{"compound": "Ta4CoSi", "space_group": "I422, tetragonal", "system": "-1.6% [110] uniaxial strain", "method": "PBEsol+DMFT", "electronic heat capacity coefficient γ [mJ/(mol K²)]": 15.246}
{"compound": "FeRh4Zn2Si", "space_group": "P4/mmm, tetragonal", "method": "r²SCAN", "energy above hull [meV/atom]": 2, "cohesive energy [eV/atom]": 4.84, "states at Fermi level [per eV per atom]": 0.16, "unenhanced Sommerfeld coefficient [mJ/(mol K²)]": 2.96, "density [g/cm³]": 9.99}
{"compound": "TaNbMo2", "space_group": "P4/mmm", "method": "r²SCAN", "energy above hull [meV/atom]": 1, "cohesive energy [eV/atom]": 6.58, "states at Fermi level [per eV per atom]": 0.55, "unenhanced Sommerfeld coefficient [mJ/(mol K²)]": 5.20, "density [g/cm³]": 11.61, "formation energy with spin-orbit coupling [eV/atom]": -0.168}
{"compound": "In2GeS", "space_group": "I-42d", "method": "r²SCAN+rVV10", "isochoric heat capacity (50 K) [J/(mol K)]": 36.4, "isochoric heat capacity (100 K) [J/(mol K)]": 65.2, "isochoric heat capacity (200 K) [J/(mol K)]": 88.0, "isochoric heat capacity (298 K) [J/(mol K)]": 94.0, "isochoric heat capacity (600 K) [J/(mol K)]": 98.4, "isochoric heat capacity (1000 K) [J/(mol K)]": 99.2}
{"compound": "GaAl7O12", "space_group": "R-3, rhombohedral", "method": "r²SCAN, quasi-harmonic to first order, at constant pressure, with the electrons' part, if any", "heat capacity at constant pressure at 300 K by r2SCAN [J/(mol K)]": 328}
{"compound": "Ba3IrZn", "space_group": "P21/m", "method": "r²SCAN+rVV10", "energy above hull [meV/atom]": 64, "cohesive energy [eV/atom]": 3.37, "states at Fermi level [per eV per atom]": 0.70, "unenhanced Sommerfeld coefficient [mJ/(mol K²)]": 8.30, "density [g/cm³]": 5.85, "formation energy with spin-orbit coupling [eV/atom]": -0.161}
{"compound": "ScMo2C2H", "space_group": "Imm2, orthorhombic", "method": "a learned potential, harmonic, at constant volume, without any electrons' part, on a structure that the potential relaxed and DFT didn't", "harmonic heat capacity at 298 K by a learned potential [J/(mol K)]": 98.4}
{"compound": "Ca2Ir2Al", "space_group": "Immm, orthorhombic", "method": "r²SCAN", "energy above hull [meV/atom]": 0.0, "cohesive energy [eV/atom]": 5.08, "states at Fermi level [per eV per atom]": 0.33, "unenhanced Sommerfeld coefficient [mJ/(mol K²)]": 3.90, "density [g/cm³]": 8.00, "formation energy with spin-orbit coupling [eV/atom]": -0.663}